## UPu2F8 (C2/m)
r2SCAN+U results
closest U–F contact distance: 2.30 Å
closest Pu–F contact distance: 2.33 Å